Calculated properties

| crystal | symmetry | functional | result |
|---|---|---|---|
| CaFe2Ti2(PO4)6 | R3, no. 146 | r2SCAN+U | vibrational entropy S_vib at T = 50 K 35 J/(mol K); vibrational entropy S_vib at T = 100 K 133 J/(mol K); vibrational entropy S_vib at T = 200 K 360 J/(mol K); vibrational entropy S_vib at T = 298 K 564 J/(mol K); vibrational entropy S_vib at T = 600 K 1032 J/(mol K); vibrational entropy S_vib at T = 1000 K 1438 J/(mol K) |
| ScAgAuIn | F-43m | r²SCAN | hull distance 31 meV/atom; cohesive energy of the solid 3.71 eV per atom; total density of states (TDOS) at EF 0.37 per eV per atom; unrenormalised electronic heat capacity coefficient 3.52 mJ/(mol K²); density ρ 10.12 g/cm3; E_form (SOC) -0.542 eV per atom |